{"compound": "trigonal KNiRuCl6", "space_group": "P312, trigonal", "method": "HSE06", "largest sphere-integrated Ni moment magnitude [μB]": 1.69, "largest sphere-integrated Ru moment magnitude [μB]": 0.74}
{"compound": "monoclinic HgTcF6", "space_group": "C2/m, monoclinic", "method": "r2SCAN+rVV10", "calculated band gap [eV]": 1.8}
{"compound": "tetragonal Be2SSe", "space_group": "P-4m2, tetragonal", "system": "under biaxial strain of -1% in the (100) plane", "method": "vdW-DF3-opt2", "average volume per atom [Å³/atom]": 15}
{"compound": "hexagonal Ta5Al3C", "space_group": "P63/mcm, hexagonal", "method": "r²SCAN", "remark": "metallic, and in good metals electrons carry most of the heat", "κel at room temperature from the Wiedemann–Franz relation [W m-1 K-1]": 16, "ratio of bulk modulus to shear modulus": 1.51, "longitudinal speed of sound [km/s]": 5.59, "sound velocity vT (shear mode) [km/s]": 3.32, "average sound speed v_avg [km/s]": 3.67, "Debye temperature θD [K]": 440, "amorphous limit of the lattice thermal conductivity [W m-1 K-1]": 1.1}
{"compound": "orthorhombic Pd14AgZn", "space_group": "Amm2, orthorhombic", "method": "r²SCAN", "average volume per atom [Å³/atom]": 15}
{"compound": "orthorhombic MgZnSn2As4", "space_group": "Fmm2, orthorhombic", "method": "SevenNet-0 (machine-learned potential)", "average volume per atom [Å³/atom]": 27}
{"compound": "trigonal TaO2", "space_group": "P-3m1, trigonal", "method": "LDA+SOC", "remark": "without LO-TO splitting", "highest phonon wavenumber at q = 0 (without LO–TO splitting) [1/cm]": 600}
{"compound": "rhombohedral MoB2", "method": "r²SCAN", "minimum B–B interatomic distance [Å]": 1.74, "minimum molybdenum–boron bond distance d_min [Å]": 2.21}